DFT results

Compound & Space group & Functional & Remark & Result \\
\hline
MoGePt & I4mm, tetragonal & optB86b-vdW & - & conventional cell volume (6 atoms) 93.16 Å³; volume per atom 15.53 Å³ \\
CsCl$_2$ & I4/mmm, tetragonal & r²SCAN & - & conventional cell volume (12 atoms) 473.4 Å³ \\
Mg$_2$In$_3$MnS$_8$ & R-3m, rhombohedral & LDA & doubtful & conventional cell volume (hexagonal axes) 859.2 Å³; number of atoms in the cell 42 \\
InAl4P5 & Imm2 & PBEsol & - & conventional cell volume 426.6 Å³; number of formula units Z 2 \\
Sn3V4O16 & C2/m & r²SCAN & - & unit-cell volume 615.0 Å³; number of atoms in the cell 46; volume per atom 13.37 Å³ \\
CoAg & R-3m, rhombohedral & r²SCAN & - & volume of the conventional unit cell (hexagonal axes) 86.19 Å³; number of atoms in the cell 6 \\
Pt$_2$SSe$_2$Te & Cm, monoclinic & PBE & - & volume of the conventional unit cell 265.9 Å³; number of formula units Z 2 \\
Cu3Ga3Sn2 & P4mm & PBE & - & volume of the unit cell (8 atoms) 144.7 Å³ \\
Nb$_3$Al$_2$ & P4/mbm, tetragonal & PET-MAD-S 1.6 (machine-learned potential) & - & unit cell volume 171.0 Å³; number of formula units Z 2 \\
VFeCoIn & F-43m, cubic & PBEsol & not the ground state & volume of the conventional unit cell 206.1 Å³; number of atoms in the cell 16 \\
NbTaSiGe & Pmmm, orthorhombic & PET-MAD-S 1.6 (machine-learned potential) & - & cell volume V 65.62 Å³; number of formula units Z 1 \\
hafnium(IV) telluride & P6$_3$mc, hexagonal & optB88-vdW & - & unit cell volume (Z = 2) 193.5 Å³ \\